Computed values

Formula & Symmetry & Functional & Volume [Å^3/atom] \\
\hline
Y4SiPS2 & #10 & r²SCAN & 22.8 \\